Simulation summary

r2SCAN+rVV10 run on As1 Ge1 (space group P63/mmc) finished: unit cell volume = 194.6 Å³, number of formula units Z = 4
vdW-DF-C09 run on tetragonal SrHfO3 (space group I4/mcm) finished: unit cell volume (20 atoms) = 270.3 Å³
r2SCAN+U run on V3O4 (space group I41/amd) finished: unit cell volume (Z = 4) = 301.8 Å³, volume per atom = 10.78 Å³
PBEsol run on TiAuAl2 (space group P4/mmm) finished: unit cell volume (Z = 1) = 62.14 Å³
AM05 run on C1 Nb1 (space group P-6m2) finished: unit cell volume = 22.90 Å³, number of formula units Z = 1
BEEF-vdW run on Ag1 Mo2 Pt1 (space group Pmm2) finished: unit cell volume = 64.18 Å³, number of formula units Z = 1
PBEsol run on Co2Ag2CuRu (space group C2/m) finished: unit cell volume (24 atoms) = 323.2 Å³
HSE06 run on Ti4C2TeSe (space group P-6m2) finished: unit cell volume = 111.6 Å³, number of formula units Z = 1
r2SCAN run on Co2 In1 Ta1 (space group Fm-3m) finished: unit cell volume = 229.6 Å³, number of formula units Z = 4, volume per atom = 14.35 Å³
PBEsol run on Ga1 Mn1 Nb1 (space group P63/mmc) finished: unit cell volume (6 atoms) = 86.43 Å³
PBE run on PtTl2 (space group I4/mcm) finished: unit cell volume = 280.8 Å³, number of atoms in the cell = 12
AM05 run on NbNi2 (space group Immm) finished: unit cell volume = 75.41 Å³, number of formula units Z = 2
PBEsol run on Cs2 I4 Zn1 (space group P21/m) finished: unit cell volume = 633.1 Å³, number of formula units Z = 2
SevenNet-0 (machine-learned potential) run on RuRhAgAl (space group F-43m) finished: unit cell volume = 240.8 Å³, number of formula units Z = 4
MACE-MPA-0 (machine-learned potential) run on SrNiIn3 (space group Fmm2) finished: unit cell volume (Z = 4) = 505.4 Å³
GFN1-xTB (tight binding) run on Al1 As2 Ga1 (space group P2/m) finished: unit cell volume = 195.5 Å³, number of formula units Z = 2, volume per atom = 24.43 Å³
PBEsol run on Ag4 Sr1 Zn1 (space group P-6m2) finished: unit cell volume = 122.5 Å³, number of formula units Z = 1
PBEsol run on WTa4Nb2 (space group Cm) finished: unit cell volume = 242.0 Å³, number of formula units Z = 2
SevenNet-l3i5 (machine-learned potential) run on Au1 Pb4 (space group Ccce) finished: unit cell volume (Z = 4) = 591.4 Å³
LDA run on ordered Al0.5In0.5N (space group P-4m2) finished: unit cell volume (4 atoms) = 50.05 Å³, volume per atom = 12.51 Å³
r2SCAN run on Fe4 Ni15 Si1 (space group P4/mmm) finished: unit cell volume = 215.4 Å³, number of formula units Z = 1, volume per atom = 10.77 Å³
r2SCAN run on TiGeSb (space group P4/nmm) finished: unit cell volume (Z = 2) = 112.9 Å³, volume per atom = 18.82 Å³
vdW-DF run on Mo2 N2 Ti1 V1 (space group Imm2) finished: unit cell volume (12 atoms) = 143.6 Å³
PBEsol run on Ti2GaC MAX phase (space group P63/mmc) finished: unit cell volume (Z = 2) = 107.0 Å³